SevenNet-l3i5 (machine-learned potential) predicts that AgNi3Au3In3 in P3m1 has a unit-cell volume (Z = 1) of 183.5 Å³.
r²SCAN predicts that theta-CuGa2 in P4/mmm has a unit-cell volume (3 atoms) of 45.54 Å³.
HISS predicts that Rh3Co in Pm-3m (remark: doubtful) has a unit-cell volume (4 atoms) of 56.00 Å³.
r²SCAN predicts that LiCoSe2 in R-3m has a unit-cell volume (hexagonal axes) of 201.7 Å³ and a number of formula units Z of 3.
r²SCAN+rVV10 gives 1T-ZrS2 a unit-cell volume of 68.55 Å³ and a number of atoms in the cell of 3.
rev-vdW-DF2 predicts that KNaYScSe4 in P2/m has a unit-cell volume of 209.9 Å³ and a number of atoms in the cell of 8.
r²SCAN+rVV10 gives Hf15SiO32 in P-4m2 a unit-cell volume of 521.3 Å³, a number of formula units Z of 1 and a volume per atom of 10.86 Å³.
r²SCAN gives Th2In in I4/mcm a unit-cell volume (Z = 4) of 369.7 Å³.
MACE-MPA-0 (machine-learned potential) predicts that δ-Pd2Al3 in P-3m1 has a unit-cell volume (Z = 1) of 80.91 Å³ and a volume per atom of 16.18 Å³.
HSE03 predicts that Y2AgGe in Amm2 has a unit-cell volume (8 atoms) of 194.7 Å³.
SevenNet-l3i5 (machine-learned potential) predicts that alpha-PbO2-type SnO2 in Pbcn has a unit-cell volume (Z = 4) of 148.6 Å³.
r²SCAN gives Ni6CuSn in P-6m2 a unit-cell volume (Z = 1) of 93.76 Å³.
GGA-PBEsol gives Sr4NiZn3 in Pmm2 a unit-cell volume (Z = 1) of 228.4 Å³.
PET-OMat-S (machine-learned potential) predicts that MgZn6Te7 in R3m has a unit-cell volume (hexagonal axes) of 1270 Å³ and a number of atoms in the cell of 42.
r²SCAN predicts that MnH2 in Fm-3m has a unit-cell volume of 74.16 Å³ and a number of atoms in the cell of 12.
MACE-MPA-0 (machine-learned potential) gives BAl3N2As2 in Cm a unit-cell volume (Z = 2) of 230.6 Å³ and a volume per atom of 14.41 Å³.
SevenNet-0 (machine-learned potential) gives hcp Ta in P63/mmc a unit-cell volume of 37.59 Å³, a number of atoms in the cell of 2 and a volume per atom of 18.79 Å³.
MACE-MPA-0 (machine-learned potential) gives UOs2 in P63/mmc a unit-cell volume (Z = 4) of 212.9 Å³.
GGA-PBEsol predicts that CrIr5 in P-62m has a unit-cell volume (6 atoms) of 81.64 Å³.
EAM (force field) gives CoNi8 in I4/mmm a unit-cell volume of 196.7 Å³, a number of formula units Z of 2 and a volume per atom of 10.93 Å³.
DFT-LDA gives Co2WGe2 in I4/mmm a unit-cell volume of 128.9 Å³, a number of atoms in the cell of 10 and a volume per atom of 12.89 Å³.
r²SCAN gives Cs3CdPb2F9 in P-3m1 a unit-cell volume of 313.9 Å³, a number of formula units Z of 1 and a volume per atom of 20.93 Å³.
GGA-PBEsol predicts that Sn3PbGe4Si4 in P1 has a unit-cell volume (Z = 1) of 307.7 Å³.
BEEF-vdW gives Li2Bi2O2SSe in P4mm a unit-cell volume of 141.7 Å³ and a number of formula units Z of 1.
r²SCAN+U gives Ni2CoO3 in P63/mmc a unit-cell volume of 112.2 Å³, a number of atoms in the cell of 12 and a volume per atom of 9.350 Å³.
PET-OMat-S (machine-learned potential) gives MnPt5 in Cmmm a unit-cell volume (12 atoms) of 183.9 Å³.
r²SCAN gives La3Y2Si5 in C2/m a unit-cell volume of 971.6 Å³ and a number of atoms in the cell of 40.
GGA-PBE gives SiGe in Pmma a unit-cell volume of 88.47 Å³ and a number of formula units Z of 2.
HSE predicts that Zn2Sn2S3Se in Cm has a unit-cell volume of 405.1 Å³ and a number of formula units Z of 2.
r²SCAN gives TaBeGa in P63/mmc a unit-cell volume of 80.46 Å³, a number of formula units Z of 2 and a volume per atom of 13.41 Å³.
r²SCAN predicts that Li4RhOsO6 in C2 has a unit-cell volume (24 atoms) of 216.7 Å³.
GGA-PBEsol gives Mg4La2PdPt in Amm2 a unit-cell volume (16 atoms) of 366.9 Å³ and a volume per atom of 22.93 Å³.